Simulation summary

formula	space group	system	method	result
monoclinic Y6AsBi3Sb2	C2, no. 5	ε_[100] = +1.5%, uniaxial	r²SCAN	longest distance from Sb to its first shell of neighbours 3.161 Å; mean transverse strain -0.409 %
orthorhombic GaIn5As3Sb3	Pmm2, no. 25	-	r²SCAN	longest distance from Sb to its first shell of neighbours 2.835 Å